Calculated properties

Nb₂Se₃S₃ (Pm) / rev-vdW-DF2 / net magnetic moment: 0.00 μB per formula unit
TiTa3WB5O20 (Imm2) / HSE06 / magnetic moment per formula unit: 0.00 μB